Computed values

hexagonal Ta6Sr3Si4O26 in P-62m, #189, negative charge carriers (e⁻) / r²SCAN+SOC / thermoelectric power at 600 K and a carrier density of 1e+18 cm⁻³ -684 uV/K / thermoelectric power at 600 K and a carrier density of 1e+19 cm⁻³ -486 uV/K / thermoelectric power at 600 K and a carrier density of 1e+20 cm⁻³ -286 uV/K / thermoelectric power at 600 K and a carrier density of 1e+21 cm⁻³ -91 uV/K
triclinic Ga7InO12 in P-1, #2, negative charge carriers (e⁻) / HSE06+SOC / thermoelectric power at 600 K and a carrier density of 1e+18 cm⁻³ -413 uV/K / thermoelectric power at 600 K and a carrier density of 1e+19 cm⁻³ -222 uV/K / thermoelectric power at 600 K and a carrier density of 1e+20 cm⁻³ -75 uV/K
triclinic AuY3O6 in P-1, #2, hole carriers / r²SCAN+SOC / thermoelectric power at 600 K and a carrier density of 1e+18 cm⁻³ 744 uV/K / thermoelectric power at 600 K and a carrier density of 1e+19 cm⁻³ 545 uV/K / thermoelectric power at 600 K and a carrier density of 1e+20 cm⁻³ 349 uV/K / thermoelectric power at 600 K and a carrier density of 1e+21 cm⁻³ 164 uV/K
cubic SnTiBa2O6 in Fm-3m, #225, hole carriers / HSE06+SOC / thermoelectric power at 600 K and a carrier density of 1e+18 cm⁻³ 808 uV/K / thermoelectric power at 600 K and a carrier density of 1e+19 cm⁻³ 610 uV/K / thermoelectric power at 600 K and a carrier density of 1e+20 cm⁻³ 412 uV/K / thermoelectric power at 600 K and a carrier density of 1e+21 cm⁻³ 217 uV/K
orthorhombic AuYBaTeSe2 in Cmcm, #63, negative charge carriers (e⁻) / HSE06+SOC / thermoelectric power at 600 K and a carrier density of 1e+18 cm⁻³ -600 uV/K / thermoelectric power at 600 K and a carrier density of 1e+19 cm⁻³ -402 uV/K / thermoelectric power at 600 K and a carrier density of 1e+20 cm⁻³ -209 uV/K / thermoelectric power at 600 K and a carrier density of 1e+21 cm⁻³ -62 uV/K
monoclinic V2O11Se2 in C2/c, #15, negative charge carriers (e⁻) / r²SCAN+SOC / thermoelectric power at 600 K and a carrier density of 1e+18 cm⁻³ -728 uV/K / thermoelectric power at 600 K and a carrier density of 1e+19 cm⁻³ -529 uV/K / thermoelectric power at 600 K and a carrier density of 1e+20 cm⁻³ -332 uV/K / thermoelectric power at 600 K and a carrier density of 1e+21 cm⁻³ -142 uV/K
monoclinic MgCu2SiSe2S2 in C2, #5, hole carriers / r²SCAN+SOC / thermoelectric power at 600 K and a carrier density of 1e+18 cm⁻³ 732 uV/K / thermoelectric power at 600 K and a carrier density of 1e+19 cm⁻³ 534 uV/K / thermoelectric power at 600 K and a carrier density of 1e+20 cm⁻³ 341 uV/K / thermoelectric power at 600 K and a carrier density of 1e+21 cm⁻³ 176 uV/K
cubic TaAg3Te4 in P-43m, #215, negative charge carriers (e⁻) / r²SCAN+SOC (remark: The undoped crystal's own electrons and holes change the coefficient by 10 μV/K or more up to 10¹⁸ per cm³ at 900 K, and the second set's often at heavier doping and lower temperature too. Those values hang on the gap, and on giving electrons and holes the same relaxation time. r2SCAN usually makes a gap too narrow. HSE06 gives these bands a gap of 1.75 eV) / thermoelectric power at 600 K and a carrier density of 1e+18 cm⁻³ -692 uV/K / thermoelectric power at 600 K and a carrier density of 1e+19 cm⁻³ -494 uV/K / thermoelectric power at 600 K and a carrier density of 1e+20 cm⁻³ -297 uV/K / thermoelectric power at 600 K and a carrier density of 1e+21 cm⁻³ -107 uV/K
orthorhombic SnHgAg2Te2Se2 in Fmm2, #42, negative charge carriers (e⁻) / r²SCAN+SOC (remark: The undoped crystal's own electrons and holes change the coefficient by 10 μV/K or more up to 10¹⁹ per cm³ at 300 K, up to 10¹⁹ at 600 K and up to 10²⁰ at 900 K, and the second set's often at heavier doping and lower temperature too. Those values hang on the overlap, and on giving electrons and holes the same relaxation time. r2SCAN can close a real gap. HSE06 gives these bands a gap of 0.12 eV) / thermoelectric power at 600 K and a carrier density of 1e+18 cm⁻³ -40 uV/K / thermoelectric power at 600 K and a carrier density of 1e+19 cm⁻³ -71 uV/K / thermoelectric power at 600 K and a carrier density of 1e+20 cm⁻³ -89 uV/K
Ca2(PO4)Cl in Pbcm, holes / r²SCAN+SOC / thermoelectric power at 600 K and a carrier density of 1e+18 cm⁻³ 750 uV/K / thermoelectric power at 600 K and a carrier density of 1e+19 cm⁻³ 552 uV/K / thermoelectric power at 600 K and a carrier density of 1e+20 cm⁻³ 354 uV/K / thermoelectric power at 600 K and a carrier density of 1e+21 cm⁻³ 160 uV/K
monoclinic HgAg2GeTe2S2 in C2, #5, hole carriers / HSE06+SOC / thermoelectric power at 600 K and a carrier density of 1e+18 cm⁻³ 582 uV/K / thermoelectric power at 600 K and a carrier density of 1e+19 cm⁻³ 390 uV/K / thermoelectric power at 600 K and a carrier density of 1e+20 cm⁻³ 230 uV/K / thermoelectric power at 600 K and a carrier density of 1e+21 cm⁻³ 111 uV/K
tetragonal LiRbS in P4/nmm, #129, hole carriers / r²SCAN+SOC / thermoelectric power at 600 K and a carrier density of 1e+18 cm⁻³ 752 uV/K / thermoelectric power at 600 K and a carrier density of 1e+19 cm⁻³ 554 uV/K / thermoelectric power at 600 K and a carrier density of 1e+20 cm⁻³ 360 uV/K / thermoelectric power at 600 K and a carrier density of 1e+21 cm⁻³ 187 uV/K
scheelite-type praseodymium orthoarsenate, hole carriers / DFT-HSE06 / thermoelectric power at 600 K and a carrier density of 1e+18 cm⁻³ 850 uV/K / thermoelectric power at 600 K and a carrier density of 1e+19 cm⁻³ 651 uV/K / thermoelectric power at 600 K and a carrier density of 1e+20 cm⁻³ 453 uV/K / thermoelectric power at 600 K and a carrier density of 1e+21 cm⁻³ 258 uV/K
HgCd3S4 in P-43m, holes / HSE06+SOC / thermoelectric power at 600 K and a carrier density of 1e+18 cm⁻³ 676 uV/K / thermoelectric power at 600 K and a carrier density of 1e+19 cm⁻³ 478 uV/K / thermoelectric power at 600 K and a carrier density of 1e+20 cm⁻³ 283 uV/K / thermoelectric power at 600 K and a carrier density of 1e+21 cm⁻³ 113 uV/K
orthorhombic caesium dihydrogen arsenate, hole carriers / HSE06+SOC (remark: The holes are so heavy that they may hop rather than move in bands, which the calculation assumes) / thermoelectric power at 600 K and a carrier density of 1e+18 cm⁻³ 823 uV/K / thermoelectric power at 600 K and a carrier density of 1e+19 cm⁻³ 624 uV/K / thermoelectric power at 600 K and a carrier density of 1e+20 cm⁻³ 426 uV/K / thermoelectric power at 600 K and a carrier density of 1e+21 cm⁻³ 228 uV/K
orthorhombic TiLa2BaN4 in Cmcm, #63, negative charge carriers (e⁻) / r²SCAN+SOC / thermoelectric power at 600 K and a carrier density of 1e+18 cm⁻³ -594 uV/K / thermoelectric power at 600 K and a carrier density of 1e+19 cm⁻³ -398 uV/K / thermoelectric power at 600 K and a carrier density of 1e+20 cm⁻³ -215 uV/K / thermoelectric power at 600 K and a carrier density of 1e+21 cm⁻³ -69 uV/K
orthorhombic bismuth metasilicate (Bi2SiO5) in Cmc21, #36, hole carriers / r²SCAN+SOC / thermoelectric power at 600 K and a carrier density of 1e+18 cm⁻³ 691 uV/K / thermoelectric power at 600 K and a carrier density of 1e+19 cm⁻³ 493 uV/K / thermoelectric power at 600 K and a carrier density of 1e+20 cm⁻³ 299 uV/K / thermoelectric power at 600 K and a carrier density of 1e+21 cm⁻³ 132 uV/K
Y3AlO6 in Cmc21, electrons / HSE06+SOC / thermoelectric power at 600 K and a carrier density of 1e+18 cm⁻³ -556 uV/K / thermoelectric power at 600 K and a carrier density of 1e+19 cm⁻³ -362 uV/K / thermoelectric power at 600 K and a carrier density of 1e+20 cm⁻³ -197 uV/K / thermoelectric power at 600 K and a carrier density of 1e+21 cm⁻³ -107 uV/K
tetragonal SnIn2Se in I-42d, #122, negative charge carriers (e⁻) / r²SCAN+SOC (remark: The undoped crystal's own electrons and holes change the coefficient by 10 μV/K or more up to 10¹⁸ per cm³ at 300 K, up to 10¹⁸ at 600 K and up to 10¹⁹ at 900 K, and the second set's often at heavier doping and lower temperature too. Those values hang on the gap, and on giving electrons and holes the same relaxation time. r2SCAN can close a real gap) / thermoelectric power at 600 K and a carrier density of 1e+18 cm⁻³ -66 uV/K / thermoelectric power at 600 K and a carrier density of 1e+19 cm⁻³ -68 uV/K
orthorhombic NaKGeO3 in Pna21, #33, hole carriers / HSE06+SOC (remark: The holes are so heavy that they may hop rather than move in bands, which the calculation assumes) / thermoelectric power at 600 K and a carrier density of 1e+18 cm⁻³ 814 uV/K / thermoelectric power at 600 K and a carrier density of 1e+19 cm⁻³ 616 uV/K / thermoelectric power at 600 K and a carrier density of 1e+20 cm⁻³ 417 uV/K / thermoelectric power at 600 K and a carrier density of 1e+21 cm⁻³ 217 uV/K
triclinic CaB2O(OH)6·2H2O in P-1, #2, hole carriers / r²SCAN+SOC (remark: The holes are so heavy that they may hop rather than move in bands, which the calculation assumes) / thermoelectric power at 600 K and a carrier density of 1e+18 cm⁻³ 790 uV/K / thermoelectric power at 600 K and a carrier density of 1e+19 cm⁻³ 591 uV/K / thermoelectric power at 600 K and a carrier density of 1e+20 cm⁻³ 393 uV/K / thermoelectric power at 600 K and a carrier density of 1e+21 cm⁻³ 194 uV/K
RuSbAs in Pmn21, holes / r²SCAN+SOC (remark: The undoped crystal's own electrons and holes change the coefficient by 10 μV/K or more up to 10¹⁹ per cm³ at 600 K and up to 10²⁰ at 900 K, and the second set's often at heavier doping and lower temperature too. Those values hang on the gap, and on giving electrons and holes the same relaxation time. r2SCAN usually makes a gap too narrow. HSE06 gives these bands a gap of 0.72 eV) / thermoelectric power at 600 K and a carrier density of 1e+18 cm⁻³ 124 uV/K / thermoelectric power at 600 K and a carrier density of 1e+19 cm⁻³ 405 uV/K / thermoelectric power at 600 K and a carrier density of 1e+20 cm⁻³ 337 uV/K / thermoelectric power at 600 K and a carrier density of 1e+21 cm⁻³ 170 uV/K
CaScO(BO3) in Pnma, holes / HSE06+SOC / thermoelectric power at 600 K and a carrier density of 1e+18 cm⁻³ 725 uV/K / thermoelectric power at 600 K and a carrier density of 1e+19 cm⁻³ 527 uV/K / thermoelectric power at 600 K and a carrier density of 1e+20 cm⁻³ 330 uV/K / thermoelectric power at 600 K and a carrier density of 1e+21 cm⁻³ 146 uV/K
monoclinic Al7ScN8 in Cm, #8, negative charge carriers (e⁻) / HSE06+SOC / thermoelectric power at 600 K and a carrier density of 1e+18 cm⁻³ -434 uV/K / thermoelectric power at 600 K and a carrier density of 1e+19 cm⁻³ -242 uV/K / thermoelectric power at 600 K and a carrier density of 1e+20 cm⁻³ -94 uV/K